First-principles data

Crystal & Symmetry & Functional & Volume of the conventional unit cell (16 atoms) [Å³] \\
\hline
molybdenum manganese silicide (MoMn2Si) & Fm-3m, #225 & r²SCAN & 189.7 \\